Calculated properties

Compound	Space group	Theory	ΔEf [eV per atom]
CuMn31N32	I4/mmm	DFT (r2SCAN)	-0.55
Cr8Tc	R-3	DFT (r2SCAN)	0.04
Ba2Cu4Zn3Ga	P-4m2	DFT (r2SCAN)	-0.12
ordered RuGa0.5Al0.5	P4/mmm	revTPSS	-0.51